Simulation summary

We ran r²SCAN on Ho2Rh3Ge [R-3m] and found that its root-mean-square Fermi velocity is 5.05 10⁵ m/s and its ratio of the middle to the lowest plasma frequency is 1.0.